DFT results

We ran DFT-r2SCAN on HfRhPtMg intermetallic (I4̄m2) (remark: doubtful) and found that its ħω_p,ab is 2.697 eV, its intraband plasma frequency ω_p (E ∥ c) is 7.833 eV and its basal-plane ρλ is 42.56 10⁻¹⁶ Ω m².